Calculated properties

tetragonal LaPd2Sb2 (No. 129) was studied in PBE, where its unit cell volume equals 233.8 Å³ and its number of formula units Z equals 2.
tetragonal CsO2 was studied in r2SCAN, where its unit cell volume equals 138.2 Å³ and its number of atoms in the cell equals 6.
tetragonal MgGeP2 (No. 115) was studied in optB86b-vdW, where its cell volume (Z = 1) equals 89.44 Å³.
tetragonal RbNaHI (No. 99) was studied in PBE, where its unit-cell volume equals 140.6 Å³ and its number of formula units Z equals 1.
CsNi2Se3 (R-3m) was studied in r2SCAN+rVV10, where its conventional cell volume (hexagonal axes, Z = 6) equals 895.3 Å³.
Within r2SCAN, Sm2CdGe2 (P4/mbm) is found to have a unit cell volume of 235.2 Å³, a number of atoms in the cell of 10 and a volume per atom of 23.52 Å³.
Within PW91, Nb (Fm-3m) is found to have a unit cell volume (4 atoms) of 74.64 Å³ and a volume per atom of 18.66 Å³.
Within HSE06, rhombohedral BaPdLiGa (No. 160) is found to have a volume of the conventional unit cell (hexagonal axes) of 297.5 Å³, a number of atoms in the cell of 12 and a volume per atom of 24.80 Å³.
Within PBE, antifluorite Rb2O is found to have a volume of the unit cell (Z = 4) of 324.4 Å³.
monoclinic CaVO3 (No. 14) was studied in r2SCAN+U, where its unit cell volume (20 atoms) equals 215.0 Å³.
Within r2SCAN, Sc6Pd16Sn7 (Fm-3m) is found to have a unit cell volume of 2118 Å³, a number of atoms in the cell of 116 and a volume per atom of 18.26 Å³.
Within r2SCAN+rVV10, orthorhombic In3SbS4 (No. 62) is found to have a volume of the unit cell of 823.0 Å³, a number of atoms in the cell of 32 and a volume per atom of 25.72 Å³.
Within SevenNet-0 (machine-learned potential), orthorhombic TiO2 (No. 20) is found to have a cell volume of 593.8 Å³ and a number of atoms in the cell of 24.
Within PBEsol, tetragonal ZrSiO4 (No. 125) is found to have a conventional cell volume of 116.2 Å³ and a number of formula units Z of 2.
Within r2SCAN, monoclinic B4N3P (No. 8) is found to have a cell volume (16 atoms) of 116.6 Å³.
Within r2SCAN, rhombohedral NaCaAl4 (No. 160) is found to have a unit cell volume (hexagonal axes, 54 atoms) of 1128 Å³ and a volume per atom of 20.89 Å³.